| Crystal | Symmetry | Functional | Result |
|---|---|---|---|
| monoclinic Co2 Mn2 Ni1 Pd1 Pt2 | C2/m | r²SCAN+rVV10 | conventional cell volume 214.4 Å³; number of formula units Z 2 |
| cubic Ni3 Si1 Zn1 | Pm-3m | PBE | conventional cell volume 73.65 Å³; number of formula units Z 1 |
| orthorhombic Al2 Ta1 | Cmmm | HSE06 | conventional cell volume 191.5 Å³; number of atoms in the cell 12; volume per atom 15.96 Å³ |
| trigonal C1 Ge4 Sn1 | P3m1 | PBE | conventional cell volume (Z = 1) 131.3 Å³; volume per atom 21.88 Å³ |